First-principles data

Formula; Space group; System; Method; Remark; Result; experimental value
PtLu; No. 63; -; DFT (PBEsol); -; formation energy -1.23 eV/atom; PtLu (Pnma): formation enthalpy = -236.8 kJ/mol (298 K, high temperature calorimetry)
BaZnSbH; P3m1; -; DFT (PBE); -; "density 5.68 g/cm³; energy above competing phases -105 meV/atom; cohesive energy 2.66 eV/atom"; -
BiTeCl; Pnma; -; r2SCAN+rVV10; without LO-TO splitting; highest zone-center phonon 180 cm-1; -
KLi2GdAs2; P-3m1; -; r2SCAN meta-GGA; -; formation energy -1.06 eV/atom; -
tetragonal WCaO4; -; -; r2SCAN meta-GGA; -; "density 6.14 g/cm³; energy above competing phases -135 meV/atom; cohesive energy 6.44 eV/atom"; density = 6.1 g/cm³ (scheelite, specific gravity)
B-doped Si (10^20.47 cm⁻³) grown at 1200 °C; -; -; VASP (PBEsol); -; "log10 of the holes per cm³ 20.47; log10 of the compensating charge per cm³ 13.78; log10 of the solubility per cm³ 20.22; supersaturation 0.109 eV"; -
RhBiO3; No. 161; temperature: 300; Boltzmann equation in PET-OMAD (on a structure that the potential relaxed and DFT didn't); -; "mean lattice thermal conductivity at 300 K by the Boltzmann equation in a learned potential 7.90 W/(m K); lattice thermal conductivity in its best direction at 300 K by the Boltzmann equation in a learned potential 8.20 W/(m K); lattice thermal conductivity in its worst direction at 300 K by the Boltzmann equation in a learned potential 7.50 W/(m K); ratio of the best direction's lattice thermal conductivity to the worst's at 300 K by the Boltzmann equation in a learned potential 1.09; mean lattice thermal conductivity with one isotope of each element at 300 K by the Boltzmann equation in a learned potential 7.90 W/(m K); mean width of the phonons, as a share of their frequency, at 300 K by the Boltzmann equation in a learned potential 2.1 %"; -
RbBrCl2; No. 180; -; r2SCAN meta-GGA; -; "density 2.81 g/cm³; energy above competing phases 124 meV/atom; cohesive energy 2.26 eV/atom"; -